According to HSE06, Hf$_{2}$MoC$_{2}$N [Imm2, orthorhombic] has a cell volume of 137.3 Å³ and a number of formula units Z of 2.
At the PET-OMat-S (machine-learned potential) level, Mo$_{5}$Ge$_{3}$ [P6$_{3}$/mcm, hexagonal] shows a cell volume of 247.1 Å³ and a number of formula units Z of 2.